{"compound": "Ca2Rh3Ga5", "space_group": "Ibam", "method": "r²SCAN", "hyperbolic window width [eV]": 0.00, "mean imaginary dielectric constant ε₂ due to interband transitions at wavelengths of 800 to 2500 nm": 35}
{"compound": "Ti5Ta4N7", "space_group": "R-3m", "method": "r²SCAN", "B_0 [GPa]": 293}
{"compound": "Sc₆FeCo", "space_group": "I4/mmm", "method": "r²SCAN", "real part of the relative permittivity at 633 nm": 0.99, "dielectric loss factor ε″ at 633 nm wavelength": 14}
{"compound": "ordered Hf₀.₇₅Ti₀.₂₅SSe", "space_group": "P3̄m1", "system": "+0.5% biaxial strain in the (0001) plane", "method": "rev-vdW-DF2", "volume [Å³/atom]": 23}
{"compound": "Ca₂NiAu", "space_group": "Amm2", "method": "r²SCAN", "volume [Å³/atom]": 24}
{"compound": "PbCu₂(TeO₃)₂Cl₂", "space_group": "P2₁", "method": "r²SCAN", "energy above the convex hull [meV/atom]": 0.0, "energy of cohesion [eV per atom]": 3.74, "crystallographic density D_x [g/cc]": 5.73, "DFT+SOC formation energy [eV per atom]": -1.024}
{"compound": "AgBi₃Te₅", "space_group": "C2/m", "method": "r2SCAN+rVV10", "electron occupation of the 4d subshell per silver atom": 9.9, "silver 4d band centre (filled states only, valence band top at zero) [eV]": -4.12, "electron occupation of the 6s subshell per bismuth atom": 2.0, "bismuth 6s band centre (filled states only, valence band top at zero) [eV]": -11.13, "electron occupation of the 6p subshell per bismuth atom": 2.6, "electron occupation of the 5s subshell per tellurium atom": 1.9}
{"compound": "CuTiPS5", "space_group": "P-1", "method": "r2SCAN+rVV10", "single-crystal elastic constant C44 [GPa]": 8.3, "single-crystal elastic constant C55 [GPa]": 21.3, "single-crystal elastic constant C66 [GPa]": 5.4, "single-crystal elastic constant C14 [GPa]": 1.8, "single-crystal elastic constant C15 [GPa]": 0.1, "single-crystal elastic constant C16 [GPa]": 0.5}
{"compound": "SrCu₂Zn₃", "space_group": "Cmcm", "method": "r²SCAN", "volume [Å³/atom]": 18}
{"compound": "BaPtCuIn5", "space_group": "Imm2", "method": "r²SCAN", "ρ × λ (worst axis) [×10⁻¹⁶ Ω m²]": 27.0}
{"compound": "(210)-oriented Ti₆C₂O surface", "space_group": "P4₂/mnm", "method": "r²SCAN", "workfunction [eV]": 3.9}
{"compound": "K₂SmMoO₄(PO₄)", "space_group": "Ibca", "method": "r²SCAN", "K/G": 2.40, "longitudinal wave velocity [km/s]": 4.82, "shear-wave speed c_s [km/s]": 2.49, "average acoustic velocity [km/s]": 2.79, "Debye temperature [K]": 327, "minimal lattice thermal conductivity (k_min) [W m-1 K-1]": 0.84}
{"compound": "vanadium tribromide", "space_group": "P1̄", "method": "r2SCAN+U+rVV10", "constant-volume specific heat (Cv, 298 K) [J/g·K]": 0.326}
{"compound": "SrGeI4", "space_group": "C2/m", "method": "r2SCAN+rVV10", "calculated E_gap [eV]": 2.5}
{"compound": "H₂HgNBr", "space_group": "Pmma", "method": "MACE-MPA-0+D3(BJ) (machine-learned potential)", "enthalpy of formation [eV per atom]": -0.5}
{"compound": "Sr₂Mg₂Sb₃", "space_group": "C2/m", "method": "r2SCAN+rVV10 shifted to the HSE06 gap", "static refractive index n(0)": 3.11, "high-frequency dielectric constant ε_∞": 9.67, "index of refraction n for 589 nm light": 3.47, "long-wavelength birefringence": 0.300, "birefringence at 589 nm": 0.084, "photon energy hν at the 1 per micron onset of direct absorption [eV]": 1.27}
{"compound": "BaThBr₆", "space_group": "Pmma", "method": "r2SCAN+rVV10", "bromine 4p band centre (filled states only, valence band top at zero) [eV]": -1.74}
{"compound": "La₂CuGaSe₅", "space_group": "Cmc2₁", "system": "La(Ga), in the growth that favours it most", "method": "r2SCAN+rVV10 with HSE06 band edges", "formation energy (charge +1, Fermi level at VBM) [eV]": 1.18, "formation energy (charge 0, Fermi level at VBM) [eV]": 1.21}
{"compound": "Ho(OH)2Cl", "space_group": "P21/m", "method": "r2SCAN+rVV10", "remark": "without LO-TO splitting", "highest-frequency Γ mode without LO–TO splitting [cm^-1]": 3701}
{"compound": "Mg₂VO₃(PO₄)", "space_group": "Cm", "method": "r²SCAN", "single-crystal elastic constant C44 [GPa]": 82.3, "single-crystal elastic constant C55 [GPa]": 56.7, "single-crystal elastic constant C66 [GPa]": 46.0, "single-crystal elastic constant C15 [GPa]": 18.7, "single-crystal elastic constant C25 [GPa]": 12.3, "single-crystal elastic constant C35 [GPa]": 4.7}
{"compound": "rhombohedral Y2Fe17N3", "space_group": "R-3m", "method": "r²SCAN", "μ_Y [μB]": -0.14, "μ_N [μB]": 0.04}
{"compound": "antiperovskite Rb₃OBr", "system": "valence-band holes", "method": "r2SCAN with spin–orbit coupling", "remark": "The undoped crystal's own electrons and holes change the coefficient by 10 μV/K or more up to 10¹⁸ per cm³ at 600 K and up to 10¹⁹ at 900 K, and the second set's often at heavier doping and lower temperature too. Those values, of which some even have their sign reversed, hang on the gap, and on giving electrons and holes the same relaxation time. r2SCAN usually makes a gap too narrow. HSE06 gives these bands a gap of 1.61 eV", "S (300 K, doping 1e+18 cm⁻³) [uV/K]": 720, "S (300 K, doping 1e+19 cm⁻³) [uV/K]": 522, "S (300 K, doping 1e+20 cm⁻³) [uV/K]": 328, "S (300 K, doping 1e+21 cm⁻³) [uV/K]": 157}
{"compound": "MnAl4As4Se", "space_group": "R3m", "method": "HSE06", "magnetic moment per atom [μ_B/atom]": 0.0}
{"compound": "CrIr", "space_group": "Pmma", "method": "r²SCAN", "density of states at the Fermi level with spin-orbit coupling [per eV per atom]": 0.52, "atomization energy per atom with SOC [eV per atom]": 5.19}
{"compound": "dibasic sodium phosphate", "space_group": "P2₁", "method": "r²SCAN", "energy above the convex hull [meV/atom]": 0.0, "energy of cohesion [eV per atom]": 4.58, "crystallographic density D_x [g/cc]": 2.61, "measured": "Na2HPO4 (nahpolite, P21/m): density 2.58 g/cm³"}
{"compound": "Zr₄CuSb₇", "space_group": "P4bm", "method": "r²SCAN", "⟨q_Bader⟩(Zr) [e]": 1.46, "⟨q_Bader⟩(Cu) [e]": -0.32, "⟨q_Bader⟩(Sb) [e]": -0.79}
{"compound": "cubic yttrium sesquioxide", "system": "Hf(Y)-Hf(Y)", "method": "PBE0", "(+1/+2) double donor level above the valence band [eV]": 5.30, "(0/+1) donor level above the valence band [eV]": 5.41, "(-1/0) acceptor level above the valence band [eV]": 5.72}
{"compound": "C24H20Cl2N4", "space_group": "P-1", "method": "r2SCAN+rVV10 shifted to the HSE06 gap", "static refractive index n(0)": 1.92, "high-frequency dielectric constant ε_∞": 3.67, "index of refraction n for 589 nm light": 2.02, "long-wavelength birefringence": 0.668, "birefringence at 589 nm": 0.832, "V-number": 11}
{"compound": "Rb₂AgNbSe₄", "space_group": "Fddd", "method": "r2SCAN+rVV10", "⟨q_Bader⟩(Rb) [e]": 0.82, "⟨q_Bader⟩(Ag) [e]": 0.21, "⟨q_Bader⟩(Nb) [e]": 1.65, "⟨q_Bader⟩(Se) [e]": -0.88}
{"compound": "PrFeSi", "space_group": "P4/nmm", "method": "r²SCAN", "ε″ (interband, 3 eV)": 10, "ε″ (interband, 5 eV)": 9.6}
{"compound": "LiBa₂AsO", "space_group": "P2₁/m", "method": "r2SCAN+rVV10", "electron band mass [m_e]": 0.53}
{"compound": "P6₃/mmc Sr (0001)/Fm3̄m Cu (111)", "method": "r2SCAN+rVV10", "work per unit area to separate the interface into two free surfaces [J m⁻²]": 1.95, "shortest interfacial contact distance [angstrom]": 2.75, "work function difference (Sr minus Cu) [eV]": -2.24}